NiCoRu2Si8 (space group R-3m) | SevenNet-0 (machine-learned potential) | cell volume V (hexagonal axes): 510.4 Å³ | number of atoms in the cell: 36
Cu2La2O5 (space group Pna21) | r2SCAN+U | unit-cell volume (Z = 4): 548.3 Å³
SnSrCa2F8 (space group P4mm) | SevenNet-0+D3(BJ) (machine-learned potential) | unit cell volume: 184.0 Å³ | number of atoms in the cell: 12
MgSiAsP (space group I212121) | r²SCAN | cell volume: 352.3 Å³ | number of atoms in the cell: 16 | volume per atom: 22.02 Å³
Sc2OS2 (space group P4/nmm) | HSE06+D3(BJ) | unit cell volume: 165.5 Å³ | number of atoms in the cell: 10
HfSc3BaGeN3 (space group Cmcm) | r²SCAN | unit cell volume (Z = 4): 624.2 Å³
L12 PdFe3 (space group Pm-3m) | MACE-MPA-0 (machine-learned potential) | unit cell volume (4 atoms): 51.97 Å³
ScBiSe3 (space group P-1) | SevenNet-l3i5 (machine-learned potential) | volume of the conventional unit cell: 581.0 Å³ | number of formula units Z: 4
ZnHg3Se4 (space group I-42m) | r²SCAN | cell volume: 442.3 Å³ | number of formula units Z: 2
KRb2Cu3P2 (space group R-3m) | HSE | volume of the unit cell (hexagonal axes): 622.7 Å³ | number of formula units Z: 3
Zr2PSe2 (space group R-3m) | vdW-DF-cx | unit cell volume (hexagonal axes): 324.8 Å³ | number of atoms in the cell: 15 | volume per atom: 21.65 Å³
NbTa3C4 (space group R-3m) | LDA | unit cell volume (hexagonal axes): 260.1 Å³ | number of formula units Z: 3 | volume per atom: 10.84 Å³
chalcopyrite silver indium sulfide | GGA-PBEsol | cell volume (16 atoms): 381.6 Å³ | volume per atom: 23.85 Å³
BST50 (BaSrTi2O6) (space group Pm) | CHGNet 0.3.0 (machine-learned potential) | conventional cell volume: 129.7 Å³ | number of atoms in the cell: 10
AmAgBaS3 (space group C2/m) | r2SCAN+rVV10 | volume of the unit cell: 598.1 Å³ | number of atoms in the cell: 24 | volume per atom: 24.92 Å³
ScZr3N4 (space group Pm-3m) | r²SCAN | conventional cell volume (Z = 1): 95.28 Å³
AlCu3Ni6 (space group P21/m) | r²SCAN | volume of the unit cell: 219.4 Å³ | number of atoms in the cell: 20
Bi2Sr2Te5 (space group P-3m1) | r2SCAN+rVV10 | unit cell volume (9 atoms): 323.6 Å³
NbAgNi4 (space group F-43m) | LDA | unit-cell volume (24 atoms): 286.2 Å³ | volume per atom: 11.93 Å³
Pb2Sn4SiC (space group I-4) | r²SCAN | cell volume V (16 atoms): 455.6 Å³
Fe2UC2 (space group P-3m1) | r²SCAN | unit-cell volume: 59.35 Å³ | number of atoms in the cell: 5 | volume per atom: 11.87 Å³
NiV2Si2 (space group P4/mbm) | PET-OMat-S (machine-learned potential) | unit-cell volume (10 atoms): 127.3 Å³
layered LiMoO2 (space group R-3m) | GGA-PBEsol | volume of the conventional unit cell (hexagonal axes): 105.4 Å³ | number of formula units Z: 3
BiLi6AsO8 (space group P2) | GGA-PBEsol | unit cell volume: 149.4 Å³ | number of formula units Z: 1
LiMg2GeO3N (space group Pmn21) | HSE | unit cell volume (Z = 2): 186.7 Å³
CrCaF5 (space group Immm) | GGA-PBEsol (remark: doubtful: it relaxed to a cell whose proportions differ from the given one's by over 8%) | unit cell volume: 200.4 Å³ | number of atoms in the cell: 14 | volume per atom: 14.32 Å³
Zr4Mg5 (space group I4/mmm) | EAM (force field) | unit-cell volume (Z = 2): 394.9 Å³
double perovskite MoCaBa2O6 | SevenNet-0 (machine-learned potential) | cell volume: 614.5 Å³ | number of atoms in the cell: 40
Al2AsP (space group R3m) | SevenNet-0+D3(BJ) (machine-learned potential) | unit cell volume (hexagonal axes): 514.3 Å³ | number of atoms in the cell: 24 | volume per atom: 21.43 Å³
CoSrSbO5 (space group P21/c) | r²SCAN | unit cell volume (32 atoms): 412.5 Å³
MnTiO4 (space group P2/c) | HSE (remark: not the ground state) | cell volume: 114.7 Å³ | number of atoms in the cell: 12
rhenium pentafluoride (ReF5) (space group C2/c) | r2SCAN+rVV10 | unit-cell volume (24 atoms): 311.5 Å³